Calculated properties

r2SCAN with HSE06 band edges predicts that Zn on 6H-SiC(0001) (remark: this method failed its lab check) has a Schottky barrier height for electrons of 1.22 eV and a Schottky barrier height for holes of 1.69 eV.
r2SCAN with hybrid band edges gives an a-Nb₀.₈Ge₀.₂O₂.₄/4H-SiC stack (remark: a learned potential made the glass; this method failed a lab check: barrier for electrons) a conduction-edge offset (barrier for electrons) of -0.08 eV.
r2SCAN+rVV10 with HSE06 band edges predicts that PdCoO₂(011̄2) on a RbH(100) substrate (remark: this method failed a lab check: a barrier's change between two metals on one substrate) has a Schottky barrier height for electrons of 2.39 eV and a Schottky barrier height for holes of 1.51 eV.
r2SCAN+rVV10 with HSE06 band edges predicts that a Cu(001)/LiCl(001) stack has a Schottky barrier height for electrons of 3.70 eV.
r2SCAN with HSE06 band edges predicts that Hf2Ga3 on In2AsP(110) (remark: this method failed its lab check) has a Schottky barrier height for electrons of -0.05 eV and a Schottky barrier height for holes of 0.81 eV.
r2SCAN with HSE06 band edges predicts that the Cr/AlP(110) metal-semiconductor junction (remark: this method failed a lab check: a barrier's change between two contacts on one III–V crystal; this method failed a lab check: a barrier's change between two nitrides or other such compounds on Si or Ge) has a Schottky barrier height for electrons of 0.27 eV and a Schottky barrier height for holes of 1.99 eV.
r2SCAN with HSE06 band edges predicts that the TaCr₂/4H-SiC(0001̄) metal-semiconductor junction (remark: this method failed its lab check) has a Schottky barrier height for electrons of 1.56 eV and a Schottky barrier height for holes of 1.58 eV.
r2SCAN+rVV10 with HSE06 band edges predicts that P63/mmc Ti3Al(0001) on P-3m1 HfS2(0001) (remark: this method failed a lab check: a barrier's change between two metals on one substrate) has a Schottky barrier height for electrons of 0.183 eV and a Schottky barrier height for holes of 1.66 eV.
r2SCAN with HSE06 band edges predicts that the Re/InGaP₂(001) metal-semiconductor junction (remark: this method failed a lab check: a barrier's change between two contacts on one III–V crystal; this method failed a lab check: a barrier's change between two nitrides or other such compounds on Si or Ge) has a Schottky barrier height for electrons of 0.668 eV and a Schottky barrier height for holes of 1.07 eV.
r2SCAN with HSE06 band edges gives the Ti₅Ge₃/InAlAs₂(001) metal-semiconductor junction (remark: this method failed a lab check: a barrier's change between two contacts on one III–V crystal; this method failed a lab check: a barrier's change between two nitrides or other such compounds on Si or Ge) a Schottky barrier height for electrons of 0.71 eV and a Schottky barrier height for holes of 0.65 eV.
r2SCAN+rVV10 with HSE06 band edges predicts that LaMg(100) on a ZnIn₂Te₄(100) substrate (remark: this method failed a lab check: a barrier's change between two metals on one substrate) has a Schottky barrier height for electrons of 0.791 eV and a Schottky barrier height for holes of 0.655 eV.
r2SCAN+rVV10 with HSE06 band edges predicts that Mo₃B₂(201) on a t-HfO₂(100) substrate (remark: this method failed a lab check: a barrier's change between two metals on one substrate) has a Schottky barrier height for electrons of 1.81 eV and a Schottky barrier height for holes of 4.50 eV.
r2SCAN with HSE06 band edges gives the HfH₂/AlP(110) metal-semiconductor junction (remark: this method failed its lab check) a Schottky barrier height for electrons of 0.53 eV and a Schottky barrier height for holes of 1.73 eV.
r2SCAN+rVV10 with HSE06 band edges predicts that Ti(0001) on a Ca₃BiN(110) substrate (remark: this method failed a lab check: a barrier's change between two metals on one substrate) has a Schottky barrier height for electrons of 0.449 eV.
r2SCAN+rVV10 with HSE06 band edges gives Ag(110) on a CuInTe₂(110) substrate, fit 2 (remark: this method failed a lab check: a barrier's change between two metals on one substrate) a Schottky barrier height for electrons of 0.407 eV and a Schottky barrier height for holes of 0.424 eV.
r2SCAN+rVV10 with HSE06 band edges gives C2/m Nb2Se(001) on R-3m NaTmS2(10-14) (remark: this method failed a lab check: a barrier's change between two metals on one substrate; 4f levels left out) a Schottky barrier height for electrons of 1.03 eV and a Schottky barrier height for holes of 2.14 eV.